Calculated properties

| Formula | Symmetry | Functional | Result |
|---|---|---|---|
| BaCaSn2O6 | Amm2, no. 38 | revPBE | unit cell volume 293.2 Å³; number of formula units Z 2 |
| ε-In$_2$S$_3$ | - | MACE-MPA-0 (machine-learned potential) | volume of the unit cell (hexagonal axes) 678.9 Å³; number of formula units Z 6 |